DFT results

r2SCAN run on α-quartz SiO2 [P3221], Ga on Si's site next to Mg on Si's site (remark: Ga_Si–Mg_Si(-3) may not be converged) finished: E(2-/3-) - E_VBM = 4.06 eV
r2SCAN run on Pd2AuZn4 [#139] finished: unscreened intraband plasma energy = 6.06 eV, minimum principal-axis bare plasma energy ħω_p,min = 4.80 eV, energy of the lowest plasmon mode = 11.60 eV, plasmonic quality factor −ε_1/ε_2 at 633 nm = 2.0, α_s (opaque sample) = 23 %, VLT (10 nm film) = 45 %
r2SCAN run on La3NiSi3 [Imm2] finished: crystal density = 5.63 g/cc, energy relative to competing phases = 27 meV per atom, cohesive energy per atom = 5.12 eV atom⁻¹, total DOS at the Fermi energy = 0.63 per eV per atom
r2SCAN run on Ta2Pt9Cu [#123] (remark: metallic, and in good metals electrons carry most of the heat) finished: Pugh's ratio B/G = 2.60, speed of sound (longitudinal) = 4.47 km/s, shear-wave speed c_s = 2.25 km/s, average elastic wave velocity v_m = 2.52 km/s, characteristic Debye temperature Θ = 303 K, minimum lattice thermal conductivity = 0.81 W/mK
r2SCAN+rVV10 run on K(100) [Im-3m]/NbRh3(100) [Pm-3m] junction finished: ideal work of separation (W_sep) = 1.30 J m-2, shortest interatomic distance across the interface = 3.20 angstrom, ΔΦ (K relative to NbRh3) = -2.46 eV
r2SCAN+rVV10 run on non-crystalline Si28.4Al7.6O55.7N8.3 (remark: a learned potential made the glass; the cells have voids) finished: specific heat capacity in the harmonic approximation at 500 K = 0.976 kJ/(kg K), specific heat capacity in the harmonic approximation at 600 K = 1.04 kJ/(kg K)
r2SCAN run on KTlS3 [#9], sulfur-site nitrogen (next to 2 S), 1 of 18 replaced finished: total spin magnetic moment of the cell = 1 Bohr magnetons, largest local magnetic moment (spin contribution) = 0.417 Bohr magnetons
r2SCAN run on Ni5Al [P-62m] finished: D(E_F) = 1.02 per eV per atom
r2SCAN+rVV10 run on YTc3Si2 [Cmcm] finished: net magnetic moment μ = 0.00 μ_B/atom
r2SCAN run on ZrN [#189], biaxially strained by +2.4% in the (0001) plane finished: lattice parameter a = 5.607 angstrom, c = 3.015 angstrom, crystal density = 6.387 g/cc, mean nearest-neighbor separation = 2.245 angstrom, shortest bond length from Zr to its first coordination sphere = 2.225 angstrom, maximum distance from Zr to its first-shell neighbors = 2.286 angstrom [experimental value: unstrained ZrN (cubic, Fm-3m): density 7.3 g/cm³ (293 K)]
PBEsol run on CoNi5 [#10], +1.5% biaxial strain in (100), no Poisson relaxation finished: density of states N(E) averaged over approximately E_F ± 0.2 eV = 1.421 states/eV per atom, spin polarization near the Fermi level = -76.80 %, largest local magnetic moment (spin contribution) = 1.722 Bohr magnetons, total energy per atom referenced to zero strain = 7.427 meV per atom, average in-plane stress (tensile positive) = 7.560 GPa
r2SCAN+rVV10 run on monolayer WSSe (Se side down) on Mo(100) finished: unrelaxed W_sep = 1.52 J m-2, vertical separation d_z at the interface = 2.42 angstrom, work function Φ of the contact = 3.91 eV, change in vacuum level upon adsorption of the 2D material = 0.840 eV
r2SCAN+U run on Li2V2F7 [#2] finished: cell volume per atom = 12.5 Å³/atom
r2SCAN with HSE06 band edges run on MgSnN2 [Pna21], N on Sn's site, in equilibrium with the phases into which the crystal would decompose finished: energy of defect formation with the Fermi level at the gap centre = 6.51 eV
r2SCAN+rVV10 with HSE06 band edges run on Cu2MgSnTe4 [#121], tin-site nickel finished: unpaired electron number in the q = 0 state = 0.00, unpaired electron number in the q = -1 state = 3
r2SCAN run on Sc3Pt2AuIn3 [#189] finished: stiffness coefficient c11 = 202 GPa, stiffness coefficient c12 = 95.0 GPa, stiffness coefficient c13 = 89.8 GPa, stiffness coefficient c33 = 126 GPa, stiffness coefficient c44 = 61.7 GPa
spin-polarised G0W0 from HSE06 run on CuMoF5 [#2], start: HSE06 finished: separation between the conduction band edge and the lowest unoccupied d level in G₀W₀ starting from HSE06 = 0.00 eV
r2SCAN run on Li6Ir2Ge [#166] finished: lightness in the CIE L*a*b* color space = 80, CIELAB a* = 0.00, yellowness (b*) = 0.00, metric chroma C*_ab = 0.00
r2SCAN run on Na2CoS2 [Ibam] finished: per-atom electron population of the occupied Co(3d) states = 7.5, centroid of the occupied Co 3d PDOS (E_VBM = 0) = -2.46 eV, per-atom electron population of the occupied S(3p) states = 5.1, centroid of the occupied S 3p PDOS (E_VBM = 0) = -2.92 eV
EAM (force field) run on PtAgCu2 [#225] finished: cell volume per atom = 13.5 Å³/atom
r2SCAN+rVV10 run on La2AsS [#123] finished: D(E_F) = 0.37 per eV per atom
r2SCAN with HSE06 band edges run on La2O2(O2) [#12], interstitial hydrogen atom finished: E(+/-) - E_VBM = 1.66 eV, E_CBM - E(+/-) = 3.62 eV
r2SCAN run on NaLi2TlF6 [#146] finished: m_n* parallel to the (001) plane = 0.79 m₀, m_e*[001] = 0.77 m₀
PET-OMAD-S+D3(BJ) (machine-learned potential) run on In3GaAl3As7 [#160] finished: stiffness matrix element C44 = 25.13 GPa, VRH Poisson's ratio = 0.302, hardness (Vickers, empirical estimate) = 4.448 GPa, longitudinal sound speed in the polycrystalline material = 4.576 km/s, S-wave velocity of the polycrystalline material = 2.435 km/s, elastic Debye temperature θ_D = 279.5 K